{"compound": "InGa₅Te₆", "space_group": "Cm", "method": "PET-MAD-S 1.6+D3(BJ) (machine-learned potential)", "volume of the conventional unit cell [Å³]": 747.4, "number of atoms in the cell": 24}
{"compound": "MgTi(PO₄)₂", "space_group": "C2/m", "method": "r2SCAN meta-GGA", "volume of the conventional unit cell (Z = 2) [Å³]": 263.8, "volume per atom [Å³]": 10.99}